Calculated properties

compound & space group & theory & bulk modulus [GPa] & measured \\
\hline
TiCuB & Cmcm & PET-OMat-S (machine-learned potential) & 179 & - \\
NiMnTeO$_{6}$ & P4$_{2}$nm & r2SCAN+U & 207 & - \\
Sc$_{6}$Zn$_{2}$ON & Fm$\bar{3}$m & r2SCAN meta-GGA & 111 & - \\
YMgGaS$_{4}$ & Imma & r2SCAN meta-GGA & 77 & - \\
Y4Sb3 & I-43d & r2SCAN+rVV10 & 70 & - \\
Cs$_{2}$AgCl$_{3}$ & Pnma & r2SCAN+rVV10 & 19 & - \\
CdMg$_{2}$ZnTe$_{4}$ & Pmm2 & PET-OMat-S (machine-learned potential) & 36 & - \\
Mn$_{3}$Pt & I4/mmm & r2SCAN meta-GGA & 124 & Mn3Pt (Pm-3m): bulk modulus = 111 GPa \\
PdPtAg$_{10}$ & C2/m & EAM (force field) & 109 & - \\
ordered BeS$_{0.2}$Se$_{0.8}$ & R3m & SevenNet-l3i5+D3(BJ) (machine-learned potential) & 87 & - \\
V$_{3}$Cr$_{2}$Ga & P4/mmm & r2SCAN meta-GGA & 123 & - \\
CaV4O8 & C2/m & r2SCAN+U & 88 & - \\
Ta$_{5}$Nb$_{2}$Te & Pmmm & r2SCAN meta-GGA & 190 & - \\
ZnBeSe$_{2}$ & I$\bar{4}$2d & r2SCAN meta-GGA & 72 & - \\
C9H6EuN3O7 & P-1, No. 2 & r2SCAN+rVV10 & 27 & - \\
Mg$_{3}$ZnGa$_{3}$Ge$_{2}$ & P$\bar{6}$2m & r2SCAN meta-GGA & 65 & - \\
Zr$_{2}$RuIrB$_{4}$ & Pmn2$_{1}$ & r2SCAN meta-GGA & 248 & - \\
Ga3NSbAs & Cc & DFT (PBEsol) & 78 & - \\
C$_{25}$H$_{27}$N$_{3}$O$_{4}$ & P1 & r2SCAN+rVV10 & 11 & - \\
ST12 germanium & - & r2SCAN meta-GGA & 63 & bulk modulus = 76 GPa (Ge-III, st12, pressure derivative fixed at 5, compression) \\
Sc5S7 & C2/m & DFT (PBEsol) & 92 & - \\
LiNd$_{2}$HO$_{3}$ & Immm & r2SCAN meta-GGA & 146 & - \\
KLaTe$_{4}$ & P4/nbm & r2SCAN meta-GGA & 26 & - \\
Fe$_{5}$Ga$_{2}$Si & I4/mmm & r2SCAN meta-GGA & 155 & - \\